Calculated properties

compound  symmetry  functional  result
In7NP6  I-4m2  HSE06  unit-cell volume 670.3 Å³; number of atoms in the cell 28
FeCdRbCl₅  C2/c, monoclinic  r2SCAN+U+rVV10  unit-cell volume 887.7 Å³; number of atoms in the cell 32; volume per atom 27.74 Å³
CaH₃N  P2₁2₁2₁, orthorhombic  r2SCAN  unit-cell volume 220.2 Å³; number of atoms in the cell 20
CrAg5  Cmmm  HSE06  unit-cell volume (Z = 2) 212.1 Å³; volume per atom 17.67 Å³